First-principles data

Sn3Ge3Se5Te (P3m1); SCAN+rVV10; conventional cell volume (12 atoms) 308.1 Å³
Na<sub>6</sub>Si<sub>3</sub>OS<sub>8</sub> (P2<sub>1</sub>/c); r2SCAN0; conventional cell volume (Z = 4) 1566 Å³
AuGaSiO<sub>5</sub> (C2/m); r2SCAN meta-GGA; cell volume (32 atoms) 369.6 Å³
CdHg<sub>2</sub>ZnTe<sub>4</sub> (Pmm2); rev-vdW-DF2; unit cell volume 277.4 Å³; number of atoms in the cell 8
ScHf2Se6 (P-31m); r2SCAN+rVV10; cell volume V 222.8 Å³; number of formula units Z 1
VCo<sub>7</sub> (P-6m2); r2SCAN+rVV10 (remark: doubtful); unit cell volume (8 atoms) 85.87 Å³
La<sub>2</sub>RuIrB<sub>2</sub> (P2<sub>1</sub>); DFT (PBEsol); cell volume 222.8 Å³; number of formula units Z 2
Ti4Fe (I4/m); DFT (PBEsol); volume of the conventional unit cell 148.4 Å³; number of formula units Z 2; volume per atom 14.84 Å³
CSi2 (P-3m1); revPBE; unit cell volume (6 atoms) 94.51 Å³; volume per atom 15.75 Å³
Bi3WO7 (C2); r2SCAN+rVV10; conventional cell volume 642.8 Å³; number of formula units Z 4; volume per atom 14.61 Å³
LiY<sub>2</sub>Rh<sub>2</sub> (P4/mbm); DFT (PBEsol); unit cell volume (10 atoms) 200.6 Å³; volume per atom 20.06 Å³
ScWSi (Pnma); r2SCAN+rVV10; unit cell volume (12 atoms) 200.8 Å³